Compound & Symmetry & System & Theory & Remark & Phonon thermal conductivity in the a direction inside one 100 nm grain [W/mK] & Lattice contribution to the thermal conductivity along b within one grain of size 100 nm [W/mK] & Phonon thermal conductivity in the c direction inside one 100 nm grain [W/mK] \\
\hline
Mn2GeO4 & Pnma & at 600 K & r²SCAN+U & - & 1.2 & 2.2 & 2.1 \\
AgF$_6$IrNi & P-31c, No. 163 & T/K = 600 & r²SCAN+U & - & 1.3 & 1.3 & 0.52 \\
MnNb$_2$S$_6$ & C2/m, No. 12 & T/K = 600 & r²SCAN+rVV10 & - & 0.83 & 9.7 & 3.6 \\
Rb4La3YS8 & R-3m & at 300 K & r²SCAN+rVV10 & - & 2.1 & 2.1 & 1.4 \\
M′-type NdO$_4$Ta & - & T/K = 300 & r2SCAN & - & 4.9 & 3.9 & 5.3 \\
Cs4Pa3O10 & I4/mmm & at 300 K & r2SCAN & metallic, and in good metals electrons carry most of the heat; the lattice part leaves out scattering by electrons, so may be too high & 3.4 & 3.4 & 0.65 \\
Bi$_2$MgSr$_2$ & Cmc2$_1$, No. 36 & T/K = 600 & r²SCAN+rVV10 & - & 0.78 & 0.49 & 0.56 \\
BiInIrO$_6$ & P-31c, No. 163 & T/K = 300 & r2SCAN & - & 1.6 & 1.6 & 1.7 \\